Computed values

- RTP (RbTiO(PO₄)): HSE06 hybrid DFT unit cell volume 894.1 Å³, number of formula units Z 8
- SrNaN (I4mm): PET-OMAD-S+D3(BJ) (machine-learned potential) unit cell volume (Z = 2) 96.72 Å³
- RuInAs₂ (Pm): r2SCAN+rVV10 unit cell volume (Z = 6) 457.2 Å³
- half-Heusler GdPtBi: DFT (PBE) unit cell volume (12 atoms) 313.3 Å³
- Os₂S₅ (C2/m): HSE06 hybrid DFT unit cell volume (14 atoms) 283.7 Å³
- EuLa3Rh2Al14 (Imm2): PBE+U unit cell volume 835.2 Å³, number of formula units Z 2, volume per atom 20.88 Å³
- EuBaTi₂O₆ (P4/mmm): MACE-MPA-0 (machine-learned potential) unit cell volume 126.8 Å³, number of atoms in the cell 10, volume per atom 12.68 Å³
- TaBO₄ (I4₁/a): r2SCAN meta-GGA unit cell volume 195.1 Å³, number of atoms in the cell 24, volume per atom 8.130 Å³
- Pu₂Zn₁₇ (R3̄m): r2SCAN meta-GGA unit cell volume (hexagonal axes, Z = 3) 894.9 Å³
- B2 CoFe (Pm3̄m): PET-OMat-S (machine-learned potential) unit cell volume (2 atoms) 22.96 Å³
- RbNa₂TeF (P4/mmm): SevenNet-0 (machine-learned potential) unit cell volume (Z = 1) 132.1 Å³
- Y7ScO12 (C2/c): r2SCAN0 unit cell volume 1150 Å³, number of formula units Z 4
- ScTiCu₄GeAl (P4/mmm): DFT (PBEsol) unit cell volume (8 atoms) 109.7 Å³
- Ca₉Ni (P3̄m1): DFT (PBE) unit cell volume (Z = 1) 386.5 Å³, volume per atom 38.65 Å³
- Cs₂Sr(CO₃)₂ (R3̄m): rev-vdW-DF2 unit cell volume (hexagonal axes) 565.3 Å³, number of atoms in the cell 33, volume per atom 17.13 Å³
- ZnHgS₂ (P4̄m2): PET-OMat-S (machine-learned potential) unit cell volume 93.41 Å³, number of formula units Z 1
- Ba₂SnS₄ (P2₁/m): PET-OMat-S (machine-learned potential) unit cell volume (Z = 2) 433.1 Å³, volume per atom 30.94 Å³
- Mg₂Zr₆Pt (I4/mmm): r2SCAN meta-GGA unit cell volume (Z = 2) 397.3 Å³, volume per atom 22.07 Å³
- In₂GaPAs₂ (Cm): r2SCAN meta-GGA unit cell volume 306.5 Å³, number of formula units Z 2
- Th₂InSb (Fm3̄m): r2SCAN+rVV10 unit cell volume 458.6 Å³, number of formula units Z 4
- Sc₃PdAg₂ (P4/mmm): PET-OMat-S (machine-learned potential) unit cell volume 117.8 Å³, number of atoms in the cell 6
- In₅GaAs₂Sb₄ (Cm): optPBE-vdW unit cell volume (24 atoms) 803.2 Å³
- half-Heusler YPtSb: DFT (PBE) unit cell volume (Z = 4) 290.0 Å³, volume per atom 24.17 Å³
- ScSb (P63/mmc): PET-OMat-S (machine-learned potential) unit cell volume 104.8 Å³, number of formula units Z 2
- Bi2Zn3S6 (I-43m): r2SCAN+rVV10 unit cell volume (Z = 4) 1117 Å³
- YRhIn₅ (P4/mmm): r2SCAN meta-GGA unit cell volume (Z = 1) 159.6 Å³
- Au (Fm-3m): r2SCAN meta-GGA unit cell volume (4 atoms) 71.10 Å³
- Nb2Ni3Co (R-3m): r2SCAN meta-GGA unit cell volume (hexagonal axes, 18 atoms) 227.3 Å³, volume per atom 12.63 Å³
- Rb₂CeCu₃F₁₂ (Cm): r2SCAN meta-GGA unit cell volume 578.9 Å³, number of atoms in the cell 36
- ZrIr3Ge2Si2 (Pm): HSE06 hybrid DFT unit cell volume 133.0 Å³, number of formula units Z 1, volume per atom 16.62 Å³
- TiCu₅ (Cmmm): r2SCAN meta-GGA unit cell volume (Z = 2) 148.2 Å³
- BaAmF₅ (C2/c): r2SCAN meta-GGA unit cell volume (Z = 4) 449.4 Å³